Simulation summary

Compound	Symmetry	Theory	Phonon free energy at 50 K [meV atom⁻¹]	Phonon free energy at 100 K [meV atom⁻¹]	Phonon free energy at 200 K [meV atom⁻¹]	Phonon free energy at 298 K [meV atom⁻¹]	Phonon free energy at 600 K [meV atom⁻¹]	Phonon free energy at 1000 K [meV atom⁻¹]
Y2Se3	Fddd	r2SCAN+rVV10	26	21	-1	-34	-180	-433
rhombohedral KSmSe$_{2}$	R$\bar{3}$m, #166	r2SCAN+rVV10	22	17	-8	-44	-199	-464
tetragonal Tl$_{4}$HgBr$_{6}$	P4/mnc, #128	r2SCAN+rVV10	9	-3	-45	-98	-307	-643
K2PtCl6-type Cs$_{2}$TcCl$_{6}$	-	r2SCAN+rVV10	27	21	-4	-39	-191	-452